- YScPt6 (space group P4/mmm, No. 123): DFT (r2SCAN) distance to the convex hull 6 meV atom⁻¹, E_coh per atom 6.36 eV atom⁻¹, electronic DOS g(EF) 0.73 per eV per atom, Sommerfeld constant without mass enhancement 13.84 mJ/(mol K²), crystallographic density Dx 16.44 g/cm³, SOC-corrected formation energy -1.041 eV atom⁻¹
- GdCu2Ge2 (space group I4/mmm, No. 139): DFT (r2SCAN) distance to the convex hull 0.0 meV atom⁻¹, E_coh per atom 4.46 eV atom⁻¹, electronic DOS g(EF) 0.23 per eV per atom, Sommerfeld constant without mass enhancement 2.75 mJ/(mol K²), crystallographic density Dx 8.45 g/cm³